Calculated properties

Formula & Symmetry & Method & Remark & Total spin moment per formula unit [μB] \\
\hline
Ni3Cd2S2 & R-3m & DFT-r2SCAN & - & 0.00 \\
V5O12 & Imm2 & r2SCAN+U & - & 0.00 \\
Fe6BeB2 & I4/mcm & DFT-r2SCAN & - & 14.5 \\
Ba$_{3}$OTe$_{2}$ & Pnma, no. 62 & r2SCAN+rVV10 & - & 0.00 \\
Bi$_{3}$Co & P2$_{1}$/c, no. 14 & DFT-r2SCAN & - & 0.00 \\
Ni$_{2}$PtPd$_{2}$Fe$_{5}$ & P4mm, no. 99 & DFT-PBEsol & another spin order may be lower & 16.29 \\
ZrO2 & P-43m & DFT-HSE06 & - & 0.00 \\
CrTiAs$_{2}$ & Pmc2$_{1}$, no. 26 & BLYP & another spin order may be lower & 2.00 \\